DFT results

Task: estimate the DFT (PBEsol) result for trigonal Ga2Pt2LaSr [P-3m1, trigonal].
Answer: unit cell volume 136.5 Å³ and number of formula units Z 1

Q: What does MEAM (force field) give for rhombohedral CoFe3 [R-3m, rhombohedral]?
A: The unit cell volume (hexagonal axes) is 138.7 Å³ and the number of atoms in the cell is 12.

Task: estimate the HSE06 hybrid DFT result for orthorhombic AgLaSrSe3 [Cmcm, orthorhombic].
Answer: unit cell volume (Z = 4) 667.4 Å³ and volume per atom 27.81 Å³

Task: estimate the r2SCAN meta-GGA result for rhombohedral Cu6Pd12Co [R-3, rhombohedral].
Answer: unit cell volume (hexagonal axes) 786.6 Å³, number of atoms in the cell 57 and volume per atom 13.80 Å³

Task: estimate the SCAN+rVV10 result for trigonal CdAgLaP2 [P3m1, trigonal].
Answer: unit cell volume (5 atoms) 110.6 Å³

Task: estimate the vdW-DF3-opt2 result for ZnIn2Te4 [I-4].
Answer: unit cell volume 469.7 Å³ and number of formula units Z 2

Q: What does r2SCAN meta-GGA give for La4O4Se3 [Amm2]?
A: The unit cell volume is 466.0 Å³, the number of atoms in the cell is 22 and the volume per atom is 21.18 Å³.

Q: What does r2SCAN+rVV10 give for Sn2SeS3 [P-1]?
A: The unit cell volume is 290.9 Å³ and the number of atoms in the cell is 12.